First-principles data

When TeIBr [P21/m] (element: I) is calculated with r²SCAN+D4 with spin-orbit coupling, the I EFG V_zz is 106.21 10²¹ V/m², the field-gradient asymmetry (V_xx − V_yy)/V_zz at the I nucleus is 0.02, the magnitude of e²Qq/h for ¹²⁷I is 1766.9 MHz and the highest ν_NQR(¹²⁷I) is 530.0 MHz.